Calculated properties

compound  symmetry  method  remark  magnetic moment [μB per atom]
ordered Ba3In0.5Al0.5  No. 139  r2SCAN  -  0.0
Zr2Nb4In  No. 129  r2SCAN+rVV10  -  0.0
VSe2  No. 194  r2SCAN+rVV10  -  0.0
ordered ZnSe0.875S0.125  No. 216  r2SCAN+rVV10  -  0.0
Sc4S3  No. 65  r2SCAN+rVV10  -  0.0
SiS2  No. 14  optB86b-vdW  -  0.0
η-carbide W4Fe2C  -  r2SCAN  -  0.6
Ti8ReFe7  No. 221  r2SCAN  -  0.0
NiGaAlS4  P4122  r2SCAN+rVV10  -  0.0
LaYIrO5  No. 12  HSE06  the magnetic order is undecided  0.1
Co5Ir3  Cmmm  r2SCAN  -  1.6
Ag3NiPd3O8  No. 12  r2SCAN+U  -  0.1